{"compound": "triclinic Co3OF5", "space_group": "P-1", "method": "r²SCAN+U", "TCW [K]": -261, "magnon bandwidth W [meV]": 65, "magnon stiffness [meV Å²]": 421, "micromagnetic exchange constant [pJ/m]": 1.7}
{"compound": "Co3Fe4(PO4)6", "space_group": "P-1", "method": "r²SCAN+U", "TCW [K]": -83}
{"compound": "CsAcCoO4", "space_group": "P21/m", "method": "r²SCAN+U", "TCW [K]": -12}
{"compound": "orthorhombic Na2Fe(HPO3)2", "space_group": "Pnma", "method": "r²SCAN+U", "TCW [K]": -15}
{"compound": "Li4CrO4", "space_group": "Cmcm", "method": "r²SCAN+U", "TCW [K]": 0.41}
{"compound": "LiCrP2S6", "space_group": "C2/c", "method": "r²SCAN+rVV10", "TCW [K]": -4.0}
{"compound": "triclinic Ti7O13", "space_group": "P-1", "method": "r²SCAN+U", "TCW [K]": -2.8}
{"compound": "orthorhombic MgV2O5", "space_group": "Cmcm", "method": "r²SCAN+U", "TCW [K]": -1.8}
{"compound": "monoclinic C2H8Cl2CoN4S2", "space_group": "Cc", "method": "r²SCAN+rVV10", "TCW [K]": -0.87}
{"compound": "La3CuAl2O9", "space_group": "P-3m1", "method": "DFT (r2SCAN)", "TCW [K]": -155}
{"compound": "monoclinic Ba3ScMo2O9", "space_group": "Cm", "method": "r²SCAN+U", "TCW [K]": -6.9}
{"compound": "Ba4La2RuSbO12", "space_group": "C2/m", "method": "DFT (r2SCAN)", "TCW [K]": -103}
{"compound": "ZnFeSiO4", "space_group": "Cmcm", "method": "r²SCAN+U", "TCW [K]": -23}
{"compound": "monoclinic KMgTiBr6", "space_group": "Cc", "method": "r²SCAN+U+rVV10", "TCW [K]": 0.40}
{"compound": "tetragonal BaMnBiF", "space_group": "P4/nmm", "method": "DFT (r2SCAN)", "TCW [K]": -1470}